Computed values

| Crystal | Symmetry | System | Method | Remark | Result |
|---|---|---|---|---|---|
| C30H32N6NiO4P2S4 | P-1, No. 2 | - | r²SCAN+rVV10 | - | modulus of elasticity in shear 4.8 GPa; E-modulus 12.6 GPa; Poisson ratio 0.31; density ρ 1.56 g/cc; bulk modulus 9.4 GPa; universal anisotropy 5.3 |
| Fr2ThO3 | C2/m | - | HSE06 | - | calculated minimum direct band gap 3.77 eV; calculated E_gap with SO coupling 3.56 eV; calculated direct band gap with SOC 3.65 eV |
| BaLaAgS3 | P21/m | - | r²SCAN+D4+SOC | - | calculated Eg 1.8 eV |
| Hf3Sr2O8 | P-1, No. 2 | - | HSE06 | - | net spin moment 0.0 Bohr magnetons per atom |
| Y2CH2 | P-3m1, No. 164 | hole transport | HSE06 + spin-orbit coupling | - | thermopower at 600 K for a doping level of 1e+18 cm⁻³ -36 uV/K; thermopower at 600 K for a doping level of 1e+19 cm⁻³ -33 uV/K; thermopower at 600 K for a doping level of 1e+20 cm⁻³ 8 uV/K |
| FeSr2O3Br | P4/nmm, No. 129 | - | HSE06 | - | calculated minimum direct band gap 3.94 eV |
| AgCuAl2Te4 | I-4 | - | r²SCAN+rVV10 | - | Te-site Vzz -19.3 ×10²¹ V/m²; Te quadrupolar asymmetry parameter ηQ 0.82 |
| ZnCo6Ti5 | Immm, No. 71 | - | r²SCAN | - | net spin moment 0.3 Bohr magnetons per atom |
| Tc3Se4I | P21/c, No. 14 | substitutional Te on the I site | r²SCAN+rVV10 with HSE06 band edges | - | ZPL (h⁺ capture at q = -1) 1.05 eV; E_rel (h⁺ capture at q = -1) 0.02 eV; Eem (radiative h⁺ capture, initial charge -1) 1.03 eV; full width at half maximum of the emission band at 300 K for hole capture at charge -1 0.08 eV |
| NaMgAs(101) [P4/nmm] deposited on RbLaSe2(10-11) [R-3m] | - | - | r²SCAN+rVV10 | - | interface separation energy 0.68 J/m²; shortest interfacial contact distance 2.53 Å; interfacial dipole energy 0.12 eV |
| Fe3Ir13 | Amm2 | neutral Fe-on-Ir antisite (site 3 of 7), 32-atom cell, Ir-rich | LDA | doubtful: it includes the strain energy of another functional's geometry | E_f 0.2 eV |
| GaFrO2 | Ima2, No. 46 | - | r²SCAN | - | cell volume per atom 19 Å3/atom |
| BiRh4Ba2Sb3 | P-4m2, No. 115 | - | r²SCAN | - | unscreened plasma frequency 3.66 eV; root mean square (RMS) electron velocity on the Fermi surface 4.25 ×10⁵ m/s; ρλ 16.2 ×10⁻¹⁶ Ω m²; minimum plasma energy ħω_p 1.80 eV; largest intraband plasma frequency 4.29 eV; resistivity scaling figure of merit ρλ for the best axis 11.7 ×10⁻¹⁶ Ω m² |
| 3R delafossite CuYO2 | - | - | r²SCAN | - | softest optical mode frequency at q = 0 (negative if unstable) 125.7 cm^-1; directionally averaged lattice thermal conductivity κL at 300 K 22.85 W/(m·K); κL (⊥ c, 300 K) 20.26 W/(m·K); phonon thermal conductivity along the c-axis at 300 K 28.01 W/(m·K); lattice thermal conductivity (κxx + κyy + κzz)/3 at 300 K with one isotope per element 23.29 W/(m·K) |
| AlRuCl6 | R-3m, No. 166 | under uniaxial strain of -1% in the [0001] direction | r²SCAN+rVV10 | not the ground state | cell parameter a 11.93 Å; c-axis lattice parameter 5.851 Å; density ρ 2.355 g/cc; average distance from each atom to its closest neighbor 2.328 Å; d_min(Cl–first shell) 2.324 Å; maximum distance from Cl to its first-shell neighbors 2.357 Å |
| MnSb2F12 | P-1 | - | r²SCAN+U+rVV10 | - | Pugh's ductility index (B/G) 1.54; vl 3.01 km s⁻¹; sound velocity vT (shear mode) 1.77 km s⁻¹; average sound velocity 1.96 km s⁻¹; Debye temperature θD 247 K; minimum phonon thermal conductivity 0.65 W/(m·K) |